First-principles data

| Formula | Symmetry | Functional | Result |
|---|---|---|---|
| C₁₅H₂₀Cl₂SiZr | P1̄ | r²SCAN+rVV10 | mean Bader basin volume (Zr) 12.2 Å³; mean Bader basin volume (Si) 4.5 Å³; mean Bader basin volume (C) 11.3 Å³; mean Bader basin volume (H) 7.0 Å³; mean Bader basin volume (Cl) 33.2 Å³ |
| HfZrCu | P4/mmm | DFT-r2SCAN | mean Bader basin volume (Hf) 18.9 Å³; mean Bader basin volume (Zr) 17.6 Å³; mean Bader basin volume (Cu) 19.3 Å³ |
| GdYbCd₂ | Fm3̄m | DFT-r2SCAN | mean Bader basin volume (Gd) 21.8 Å³; mean Bader basin volume (Yb) 18.9 Å³; mean Bader basin volume (Cd) 32.6 Å³ |
| CaY₃Mg₂ | P4/mmm | DFT-r2SCAN | mean Bader basin volume (Ca) 20.4 Å³; mean Bader basin volume (Y) 33.3 Å³; mean Bader basin volume (Mg) 33.1 Å³ |
| Ta5Nb6Sb | Immm | DFT-r2SCAN | mean Bader basin volume (Ta) 18.6 Å³; mean Bader basin volume (Nb) 17.1 Å³; mean Bader basin volume (Sb) 23.5 Å³ |
| Cs3K2AuSb2 | R-3m | r²SCAN+rVV10 | mean Bader basin volume (Cs) 39.7 Å³; mean Bader basin volume (K) 24.4 Å³; mean Bader basin volume (Au) 34.5 Å³; mean Bader basin volume (Sb) 58.9 Å³ |
| WRh₄Pt₄ | P1 | DFT-r2SCAN | mean Bader basin volume (W) 12.5 Å³; mean Bader basin volume (Rh) 13.8 Å³; mean Bader basin volume (Pt) 15.9 Å³ |
| HfCuSiAs | P4/nmm | DFT-r2SCAN | mean Bader basin volume (Hf) 13.5 Å³; mean Bader basin volume (Cu) 12.0 Å³; mean Bader basin volume (Si) 17.8 Å³; mean Bader basin volume (As) 20.1 Å³ |
| sodium orthotitanate (Na₄TiO₄) | P1̄ | DFT-r2SCAN | mean Bader basin volume (Na) 9.0 Å³; mean Bader basin volume (Ti) 8.5 Å³; mean Bader basin volume (O) 20.1 Å³ |
| Ir₂Pt | I4/mmm | DFT-r2SCAN | mean Bader basin volume (Ir) 14.3 Å³; mean Bader basin volume (Pt) 15.2 Å³ |
| Ba₂Au₃In₅ | Ibam | DFT-r2SCAN | mean Bader basin volume (Ba) 28.0 Å³; mean Bader basin volume (Au) 29.9 Å³; mean Bader basin volume (In) 25.0 Å³ |
| Ca₂HgAs₂ | Cmc2₁ | r²SCAN+rVV10 | mean Bader basin volume (Ca) 14.5 Å³; mean Bader basin volume (Hg) 26.1 Å³; mean Bader basin volume (As) 34.7 Å³ |
| Rb2LuScS4 | P-3m1 | r²SCAN+rVV10 | mean Bader basin volume (Rb) 26.1 Å³; mean Bader basin volume (Lu) 13.7 Å³; mean Bader basin volume (Sc) 10.5 Å³; mean Bader basin volume (S) 30.5 Å³ |
| Sc₄Co₂NiGa | R3̄m | DFT-r2SCAN | mean Bader basin volume (Sc) 11.1 Å³; mean Bader basin volume (Co) 21.2 Å³; mean Bader basin volume (Ni) 21.8 Å³; mean Bader basin volume (Ga) 23.6 Å³ |
| C₁₃H₁₂Cl₃N₃Zn | P1̄ | r²SCAN+rVV10 | mean Bader basin volume (N) 14.0 Å³; mean Bader basin volume (H) 5.2 Å³; mean Bader basin volume (Zn) 12.5 Å³; mean Bader basin volume (C) 10.0 Å³; mean Bader basin volume (Cl) 34.9 Å³ |
| Sn₃Se₄ | R3̄m | r²SCAN+rVV10 | mean Bader basin volume (Sn) 21.2 Å³; mean Bader basin volume (Se) 30.4 Å³ |
| Li₂Fe₂TiO₅ | P1 | r²SCAN+U | mean Bader basin volume (Li) 2.8 Å³; mean Bader basin volume (Fe) 8.9 Å³; mean Bader basin volume (Ti) 6.9 Å³; mean Bader basin volume (O) 12.4 Å³ |
| AgNiPdF6 | P42nm | r²SCAN+U | mean Bader basin volume (Ag) 15.8 Å³; mean Bader basin volume (Ni) 9.1 Å³; mean Bader basin volume (Pd) 14.2 Å³; mean Bader basin volume (F) 13.2 Å³ |
| In7GaO12 | C2/c | DFT-r2SCAN | mean Bader basin volume (In) 12.3 Å³; mean Bader basin volume (Ga) 7.6 Å³; mean Bader basin volume (O) 13.3 Å³ |
| Ba₆TeSe₅ | C2/m | r²SCAN+rVV10 | mean Bader basin volume (Ba) 28.8 Å³; mean Bader basin volume (Te) 52.6 Å³; mean Bader basin volume (Se) 44.3 Å³ |
| Mg3CdO4 | Cmmm | DFT-r2SCAN | mean Bader basin volume (Mg) 4.7 Å³; mean Bader basin volume (Cd) 12.8 Å³; mean Bader basin volume (O) 14.0 Å³ |
| La2WC3 | Cmce | DFT-r2SCAN | mean Bader basin volume (La) 21.4 Å³; mean Bader basin volume (W) 13.7 Å³; mean Bader basin volume (C) 17.8 Å³ |
| Bi₃SiO₇ | P6₃ | DFT-r2SCAN | mean Bader basin volume (Bi) 17.3 Å³; mean Bader basin volume (Si) 2.8 Å³; mean Bader basin volume (O) 14.0 Å³ |
| K₃Er(SO₄)₃ | Pc | DFT-r2SCAN | mean Bader basin volume (K) 20.0 Å³; mean Bader basin volume (Er) 12.3 Å³; mean Bader basin volume (S) 3.5 Å³; mean Bader basin volume (O) 16.2 Å³ |